Crystal	Symmetry	Theory	Result
ZnSnN2 (zinc tin nitride)	No. 160	PBE+D3(BJ)	cell volume V (hexagonal axes, Z = 3) 167.4 Å³
TaN (tantalum nitride)	No. 194	r2SCAN meta-GGA	cell volume V (Z = 2) 42.38 Å³; volume per atom 10.60 Å³
H6O2ICl	No. 160	r2SCAN+D3(BJ)	cell volume V (hexagonal axes) 412.5 Å³; number of atoms in the cell 30
Rb2LiSb	No. 216	r2SCAN meta-GGA	cell volume V 548.4 Å³; number of atoms in the cell 16; volume per atom 34.28 Å³